YNiZnGa2 (I-4m2, no. 119) | r2SCAN | Vzz at the Zn nucleus -0.29 ×10²¹ V/m² | EFG asymmetry parameter η at the Zn site 0.00 | magnitude of CQ(Zn) 0.869 MHz | frequency of the uppermost Zn NQR line 0.261 MHz | Vzz at the Ga nucleus -3.09 ×10²¹ V/m² | EFG asymmetry parameter η at the Ga site 0.95
La2CoSi2 (C2/m, no. 12) | r2SCAN | Vzz at the Co nucleus 7.38 ×10²¹ V/m² | EFG asymmetry parameter η at the Co site 0.36 | magnitude of CQ(Co) 74.9 MHz | frequency of the uppermost Co NQR line 15.8 MHz
RbAcNb2O7 (P4/mmm) | r2SCAN | Vzz at the Nb nucleus -1.63 ×10²¹ V/m² | EFG asymmetry parameter η at the Nb site 0.00 | magnitude of CQ(Nb) 12.6 MHz | frequency of the uppermost Nb NQR line 2.10 MHz
Ca2CuGe6 (Amm2, no. 38) | r2SCAN | Vzz at the Cu nucleus -3.16 ×10²¹ V/m² | EFG asymmetry parameter η at the Cu site 0.09 | magnitude of CQ(Cu) 16.8 MHz | frequency of the uppermost Cu NQR line 8.40 MHz
TiAu (P4/mmm, no. 123) | r2SCAN | Vzz at the Ti nucleus 2.66 ×10²¹ V/m² | EFG asymmetry parameter η at the Ti site 0.00 | magnitude of CQ(Ti) 15.9 MHz | frequency of the uppermost Ti NQR line 3.41 MHz
FrMoBr6 (C2/c, no. 15) | r2SCAN+U+rVV10 | Vzz at the Fr nucleus -5.13 ×10²¹ V/m² | EFG asymmetry parameter η at the Fr site 0.56 | Vzz at the Mo nucleus 11.4 ×10²¹ V/m² | EFG asymmetry parameter η at the Mo site 0.71 | magnitude of CQ(Mo) 6.06 MHz | frequency of the uppermost Mo NQR line 1.68 MHz
KCuHgF6 (P312, no. 149) | r2SCAN | Vzz at the K nucleus -0.63 ×10²¹ V/m² | EFG asymmetry parameter η at the K site 0.00 | magnitude of CQ(K) 0.914 MHz | frequency of the uppermost K NQR line 0.457 MHz | Vzz at the Cu nucleus -0.27 ×10²¹ V/m² | EFG asymmetry parameter η at the Cu site 0.00
InO(OH) (P213) | r2SCAN | Vzz at the In nucleus 7.64 ×10²¹ V/m² | EFG asymmetry parameter η at the In site 0.00 | magnitude of CQ(In) 143 MHz | frequency of the uppermost In NQR line 23.8 MHz | Vzz at the H nucleus 1.77 ×10²¹ V/m² | EFG asymmetry parameter η at the H site 0.00
Ti6Ni16Ge7 (Fm-3m) | r2SCAN | Vzz at the Ti nucleus 1.91 ×10²¹ V/m² | EFG asymmetry parameter η at the Ti site 0.00 | magnitude of CQ(Ti) 11.4 MHz | frequency of the uppermost Ti NQR line 2.45 MHz
Hf2GaAs3 (P-4m2, no. 115) | r2SCAN | Vzz at the Hf nucleus -6.69 ×10²¹ V/m² | EFG asymmetry parameter η at the Hf site 0.65 | magnitude of CQ(Hf) 545 MHz | frequency of the uppermost Hf NQR line 112 MHz | Vzz at the Ga nucleus -11.8 ×10²¹ V/m² | EFG asymmetry parameter η at the Ga site 0.00
NaCoFeF6 (P-31c, no. 163) | r2SCAN+U | Vzz at the Na nucleus -0.03 ×10²¹ V/m² | EFG asymmetry parameter η at the Na site 0.00 | magnitude of CQ(Na) 0.075 MHz | frequency of the uppermost Na NQR line 0.037 MHz | Vzz at the Co nucleus 9.47 ×10²¹ V/m² | EFG asymmetry parameter η at the Co site 0.00
FeInZrS3 (Cmcm, no. 63) | r2SCAN | Vzz at the Zr nucleus 2.10 ×10²¹ V/m² | EFG asymmetry parameter η at the Zr site 0.24 | magnitude of CQ(Zr) 8.95 MHz | frequency of the uppermost Zr NQR line 2.66 MHz